DFT results

spinel HgAl2S4
functional: r²SCAN
flatness of the equilibrium crystal habit: 1
equilibrium crystal shape (ECS) elongation: 1